Compound & Space group & Theory & Result \\
\hline
LaRh2B2 & #70 & r2SCAN meta-GGA & cell volume V 604.0 Å³; number of atoms in the cell 40 \\
SrCa3Ge6 & Pm & HISS & volume of the conventional unit cell 284.8 Å³; number of formula units Z 1; volume per atom 28.48 Å³ \\
Mg2TiB6 & Cmmm & DFT (PBE) & unit-cell volume 165.1 Å³; number of atoms in the cell 18 \\
ordered TiCl1.5Br1.5 & #38 & r²SCAN+D3(BJ) & unit-cell volume 413.1 Å³; number of atoms in the cell 16 \\
AlTi4W5 & #123 & DFT (PBEsol) & volume of the unit cell 154.2 Å³; number of atoms in the cell 10 \\
TaMn2Pt3Sb3 & Imm2 & r2SCAN meta-GGA & volume of the conventional unit cell 367.9 Å³; number of formula units Z 2; volume per atom 20.44 Å³ \\
Lu2FeAl3 & #166 & r2SCAN meta-GGA & unit cell volume (hexagonal axes) 329.0 Å³; number of atoms in the cell 18 \\
Y3ScGeBiSe2 & Pm & r²SCAN+SOC & volume of the unit cell (8 atoms) 203.8 Å³ \\